At the HSE level, HfNa2S3 (C2/c) shows a magnetic moment per formula unit of 0.00 μB.

According to HSE, HfSe3TeZr (C2/m) has a magnetic moment per formula unit of 0.00 μB.

At the GGA-PBE level, CsF6LuPb (P-1) shows a magnetic moment per formula unit of 0.00 μB.

At the r²SCAN+rVV10 level, Ca2Na2O10Ta3 (I4/mmm) shows a magnetic moment per formula unit of 0.00 μB.